DFT results

Within r2SCAN+rVV10, Fr2I6KY [Fm-3m] is found to have an effective mass of electrons of 1.40 mₑ.
Within optB88-vdW, AgAlSnTe4 [I-4] is found to have an effective mass of electrons of 0.39 mₑ.
Within PBEsol, CaGe2K2S4 [C2/m] is found to have an effective mass of electrons of 0.36 mₑ.
AsBa2BiLi2 [Ama2] was studied in BEEF-vdW, where its effective mass of electrons equals 0.36 mₑ.
MgPbSe3Zn [P63mc] (at 6 GPa) was studied in TASK, where its effective mass of electrons equals 0.63 mₑ.
Ba2LaO6Os [Fm-3m] was studied in r2SCAN, where its effective mass of electrons equals 0.85 mₑ.
C7H5Cl2FN2O3 [P-1] was studied in r2SCAN+rVV10, where its effective mass of electrons equals 2.50 mₑ.
HgMg3S3Se [R3m] was studied in r2SCAN+D3(BJ), where its effective mass of electrons equals 0.22 mₑ.
Within r2SCAN, Li5AgSe3 [C2/c] is found to have an effective mass of electrons of 0.28 mₑ.
GdYS2F2 [P4mm] was studied in r2SCAN, where its effective mass of electrons equals 0.44 mₑ.
Within r2SCAN, SrCu(HF2)F4 [P-1] is found to have an effective mass of electrons of 8.70 mₑ.
S6SnTiZr [R3] was studied in GLLB-SC, where its effective mass of electrons equals 0.79 mₑ.
Within r2SCAN, Ag2GeMgS4 [I-4] is found to have an effective mass of electrons of 0.24 mₑ.
FeH2C8O8F12 [P-1] was studied in r2SCAN+U+rVV10, where its effective mass of electrons equals 45.00 mₑ.
CaI6In2Pb [R3] was studied in r2SCAN (remark: doubtful), where its effective mass of electrons equals 0.84 mₑ.
Within PBEsol, SSe3Sr4 [Pmmm] (remark: doubtful) is found to have an effective mass of electrons of 0.38 mₑ.
Within HISS, Ca4O5Zn [I4] is found to have an effective mass of electrons of 0.44 mₑ.
HfS2 [R-3m] was studied in HSE06+D3, where its effective mass of electrons equals 0.48 mₑ.
Ag2MgS4Sn [P-42m] was studied in rVV10 (remark: doubtful: the gap is so narrow that the bands may be inverted), where its effective mass of electrons equals 0.10 mₑ.
As2O6ThTl2 [C2/m] was studied in r2SCAN+rVV10, where its effective mass of electrons equals 0.95 mₑ.
Within r2SCAN, C6N9Nd [Cmcm] is found to have an effective mass of electrons of 1.40 mₑ.
Within r2SCAN, CdNaPS4 [I-4] is found to have an effective mass of electrons of 0.45 mₑ.
Cl6InTl2Y [R3] was studied in mBEEF, where its effective mass of electrons equals 2.76 mₑ.
Within r2SCAN+rVV10, C16H8Cl2Cu2N4O2 [P-1] is found to have an effective mass of electrons of 8.60 mₑ.